1. Ho<sub>6</sub>CoTe<sub>2</sub> (space group P-62m), neutral cobalt vacancy, Co-rich: r²SCAN+rVV10 unrelaxed defect formation energy 1.12 eV, net magnetic moment change without the 4f contribution -1.3 μ_B
2. Tl2ZrS3 (space group P21/m): r²SCAN + spin-orbit coupling (remark: The undoped crystal's own electrons and holes change the coefficient by 10 μV/K or more up to 10¹⁸ per cm³ at 900 K, and the second set's often at heavier doping and lower temperature too. Those values hang on the gap, and on giving electrons and holes the same relaxation time. r2SCAN usually makes a gap too narrow. HSE06 gives these bands a gap of 1.31 eV) intrinsic charge-carrier density (n<sub>i</sub>, 600 K) 5.2e+15 cm⁻³, intrinsic charge-carrier density (n<sub>i</sub>, 900 K) 2.6e+17 cm⁻³
3. Ba<sub>12</sub>Zn<sub>5</sub>In (space group Immm): r²SCAN mean atomic volume 44.2 A^3/atom
4. Ca<sub>4</sub>Au (space group Fdd2): r²SCAN E<sub>f</sub> -0.35 eV per atom
5. cubic TmNi4Cd (space group F-43m): r²SCAN interband part of Im ε(ω) at a photon energy of 3 eV 9.2, interband part of Im ε(ω) at a photon energy of 5 eV 7.0
6. La<sub>3</sub>NiZn<sub>3</sub> (space group Imm2): r²SCAN mean Bader effective charge Q<sub>B</sub> of La 1.17 e, mean Bader effective charge Q<sub>B</sub> of Ni -0.94 e, mean Bader effective charge Q<sub>B</sub> of Zn -0.86 e
7. tetragonal Y4LuSb5 (space group I4/m): r²SCAN E<sub>f</sub> -1.37 eV per atom
8. Ca<sub>2</sub>Pt<sub>4</sub>GaSn<sub>3</sub> (space group P-4m2): r²SCAN tin 5s occupation number per atom 1.5, Sn 5s-band center vs. E<sub>F</sub> (occupied states) -8.00 eV, tin 5p occupation number per atom 2.9, Sn 5p-band center vs. E<sub>F</sub> (occupied states) -3.54 eV
9. Sm<sub>2</sub>SCl<sub>4</sub> (space group C2/c), (311) slab, a half layer of Cl termination above a half layer of Cl and SCl: r²SCAN vertical relaxation of surface chlorine (negative towards the centre of the slab) -0.21 Å
10. La<sub>4</sub>InBiN (space group Cmcm): r²SCAN+rVV10 net spin magnetic moment including spin–orbit interaction 0.48 μB per formula unit
11. Y<sub>3</sub>Ni<sub>19</sub>B<sub>10</sub> (space group C2/m): r²SCAN ρ 7.63 g/cc, decomposition energy ΔE<sub>d</sub> (compound minus competing phases) 13 meV/atom, cohesive energy 5.51 eV per atom, density of states at the Fermi energy 0.51 per eV per atom
12. Ca<sub>2</sub>LaCBi (space group P4/mmm): r²SCAN+rVV10 reflectance at a wavelength of 450 nm 39 %, reflectance at a wavelength of 550 nm 37 %, reflectance at a wavelength of 633 nm 34 %, reflectance at a wavelength of 650 nm 34 %
13. ScAlTe3 (space group Ama2): r²SCAN+rVV10 shifted to the HSE06 gap calculated optical absorption onset relative to E<sub>g</sub> 0.25 eV, direct optical absorption onset E<sub>onset</sub> at 10 μm⁻¹ 2.25 eV, optical absorption coefficient for vertical transitions at a wavelength of 589 nm 6.4 per μm, ideal PCE at 0.5 μm absorber thickness (direct transitions only) 24.0 %
14. Li2MgMn3O8 (space group P4332): r²SCAN+U shifted to the HSE06 gap refractive index in the long-wavelength limit 2.19, optical dielectric constant 4.80, index of refraction at 589 nm 2.28, V-number 18, direct optical absorption onset E<sub>onset</sub> at 1 μm⁻¹ 4.13 eV, calculated optical absorption onset relative to E<sub>g</sub> 0.32 eV
15. Bi<sub>4</sub>O<sub>4</sub>TeSe (space group Cmmm): r²SCAN mean atomic volume 19.6 A^3/atom
16. 4H-silicon carbide (space group P6<sub>3</sub>mc), complex formed by sulfur substituting for carbon and the carbon self-interstitial: HSE (remark: S_C–C_i(+3) is lower with its parts further apart; the host may rearrange around S_C–C_i(+3)) magnetic moment (q = +3) 1 μ_B